tetragonal TiZnBi in I4/mmm | AM05 | volume of the conventional unit cell 237.9 Å³ | number of formula units Z 4
face-centered cubic Hf | PBEsol | cell volume V 86.36 Å³ | number of atoms in the cell 4
monoclinic Li16Fe8GaB7O32 in C2 | HSE06 | volume of the unit cell (128 atoms) 1229 Å³
AuInMn3O8 in Cm | PBEsol | volume of the conventional unit cell (Z = 2) 287.0 Å³
α-Li3N | BEEF-vdW | unit cell volume 44.80 Å³ | number of formula units Z 1
KCuCl2 in I-42d | r2SCAN | unit cell volume 383.6 Å³ | number of formula units Z 4
CsRbCa2Sb2 in P4mm | PET-MAD-S 1.6 (machine-learned potential) | unit cell volume 253.0 Å³ | number of atoms in the cell 6 | volume per atom 42.16 Å³
trigonal P2O5 in P321 | r2SCAN | unit-cell volume (14 atoms) 140.4 Å³ | volume per atom 10.03 Å³
trigonal SrAg2Se2 in P-3m1 | r2SCAN | volume of the unit cell 124.2 Å³ | number of atoms in the cell 5
tetragonal Cu3Sb in I4/mmm | r²SCAN+rVV10 | unit cell volume (Z = 2) 114.1 Å³ | volume per atom 14.26 Å³
orthorhombic CdHgZnTe3 in Imm2 | Stillinger-Weber (force field) | unit cell volume (Z = 2) 382.8 Å³
cubic Ag9NTe3 in Pm-3m | PBEsol | unit cell volume (Z = 1) 260.7 Å³
MoSi15(CN2)8N16 in P1 | r2SCAN | cell volume (Z = 1) 739.8 Å³ | volume per atom 13.21 Å³
orthorhombic NbWMoSi6 in Fmm2 | MACE-MPA-0 (machine-learned potential) | unit cell volume (36 atoms) 495.7 Å³ | volume per atom 13.77 Å³
tetragonal Mn3FeNi4 in P4/mmm | PET-OMat-S (machine-learned potential) | volume of the unit cell (Z = 1) 96.03 Å³
KLiSrI4 in P21/m | r²SCAN+rVV10 | unit-cell volume 539.1 Å³ | number of formula units Z 2
orthorhombic Sc2TiO5 in Cmc2_1 | r2SCAN | conventional cell volume (32 atoms) 398.7 Å³
PbGeTe6 in P4/mmm | SG4 | unit-cell volume 241.3 Å³ | number of atoms in the cell 8 | volume per atom 30.16 Å³
tetragonal NbV5C4 in P4/m | SevenNet-l3i5 (machine-learned potential) | volume of the conventional unit cell (Z = 1) 98.92 Å³
Y3N2S in P-3m1 | PBEsol | unit cell volume 97.20 Å³ | number of formula units Z 1 | volume per atom 16.20 Å³
BaSrSbVO6 in F-43m | PBEsol | unit cell volume (Z = 4) 512.5 Å³
vacancy-ordered double perovskite K2SnCl6 in Fm-3m | r2SCAN | unit cell volume (36 atoms) 999.3 Å³ | volume per atom 27.76 Å³
tetragonal La2YP2 in P4/mbm | PET-OMAD-S (machine-learned potential) | unit-cell volume 245.8 Å³ | number of formula units Z 2
tetragonal ordered Zr0.75Ti0.25AuIn2 in I4/mmm | SOGGA | unit cell volume (32 atoms) 624.2 Å³ | volume per atom 19.51 Å³